According to r2SCAN+SOC, MgTlInCl4 in Cm, no. 8 has a unit cell volume (Z = 2) of 379.0 Å³ and a volume per atom of 27.07 Å³. At the MACE-MPA-0 (machine-learned potential) level, RhCu5 in P2/m shows a conventional cell volume of 75.06 Å³ and a number of atoms in the cell of 6.